DFT results

r2SCAN+rVV10 run on orthorhombic YbUPo4 in #44 (remark: Two compounds that might be among its lowest competing phases, U11Po20 (structure by analogy, space group P4, with 31 atoms in its primitive cell) and U3Po5 (structure by analogy, space group Pnma, with 32 atoms in its primitive cell), went uncalculated, so the energy above the hull may be too low) finished: energy above hull = 39 meV/atom
r2SCAN+rVV10 run on Pb2SnSe3 in Immm finished: energy above hull = 19 meV/atom, cohesive energy = 3.55 eV/atom, density = 7.54 g/cm³, formation energy with spin-orbit coupling = -0.520 eV/atom
r2SCAN+rVV10 run on monoclinic Cs2Ge2Se5 in #15 finished: energy above hull = 0.0 meV/atom, cohesive energy = 3.42 eV/atom, density = 4.28 g/cm³; vs observed: Cs2Ge2Se5 (monoclinic): density = 4.26 g/cm³ (calculated from X-ray cell)
DFT (r2SCAN) run on cubic LaCu4Ga in #216 finished: energy above hull = 83 meV/atom, cohesive energy = 3.92 eV/atom, density = 8.13 g/cm³
DFT (r2SCAN) run on monoclinic K3Sr2RhO6 in #12 finished: energy above hull = 15 meV/atom, cohesive energy = 4.22 eV/atom, density = 4.24 g/cm³
DFT (r2SCAN) run on trigonal CsIrPbH6 in #156 finished: energy above hull = 0.0 meV/atom, cohesive energy = 2.95 eV/atom, density = 6.33 g/cm³, formation energy with spin-orbit coupling = -0.189 eV/atom
DFT (r2SCAN) run on orthorhombic NaGdTi2O6 in #31 finished: energy above hull = 26 meV/atom, cohesive energy = 6.44 eV/atom, density = 5.55 g/cm³
r2SCAN+rVV10 run on PbCdInCl5 in C2/c finished: energy above hull = 99 meV/atom, cohesive energy = 2.95 eV/atom, density = 4.06 g/cm³, formation energy with spin-orbit coupling = -1.202 eV/atom
r2SCAN+rVV10 run on orthorhombic Fr2Zn3S4 in #72 finished: energy above hull = 0.0 meV/atom, density = 5.49 g/cm³, formation energy with spin-orbit coupling = -1.154 eV/atom
r2SCAN+U run on monoclinic BaNiNpO6 in #5 finished: energy above hull = 134 meV/atom, density = 6.26 g/cm³, formation energy with spin-orbit coupling = -2.447 eV/atom
r2SCAN+U run on CaMgNiF6 in P-31c finished: energy above hull = 20 meV/atom, density = 3.48 g/cm³
r2SCAN+rVV10 run on monoclinic GdAtBr2 in #12 finished: energy above hull = 23 meV/atom, density = 5.57 g/cm³, formation energy with spin-orbit coupling = -1.775 eV/atom